DFT results

ZnSb2 (C2/c, No. 15)
functional: Boltzmann equation in r2SCAN
remark: without scattering by electrons
max-to-min anisotropy ratio of the phonon thermal conductivity at 300 K from r²SCAN BTE calculations: 1.13
lowest principal lattice thermal conductivity at 300 K from the phonon Boltzmann equation with r2SCAN force constants: 8.53 W m-1 K-1
isotropic average of the lattice thermal conductivity tensor at 300 K (Boltzmann transport, r2SCAN meta-GGA): 9.12 W m-1 K-1

Ag2FeSnTe4 (I-42m, No. 121)
functional: Boltzmann equation in r2SCAN
remark: without scattering by spins
max-to-min anisotropy ratio of the phonon thermal conductivity at 300 K from r²SCAN BTE calculations: 1.34
lowest principal lattice thermal conductivity at 300 K from the phonon Boltzmann equation with r2SCAN force constants: 1.75 W m-1 K-1
isotropic average of the lattice thermal conductivity tensor at 300 K (Boltzmann transport, r2SCAN meta-GGA): 2.15 W m-1 K-1

Y4AuTe3 (Cmmm, No. 65)
functional: Boltzmann equation in r2SCAN+rVV10
remark: without scattering by electrons; metallic, and in good metals electrons carry most of the heat; the lattice part leaves out scattering by electrons, so may be too high
max-to-min anisotropy ratio of the phonon thermal conductivity at 300 K from r²SCAN BTE calculations: 1.34
lowest principal lattice thermal conductivity at 300 K from the phonon Boltzmann equation with r2SCAN force constants: 7.40 W m-1 K-1
r²SCAN+rVV10 κl,avg at T = 300 K: 8.93 W m-1 K-1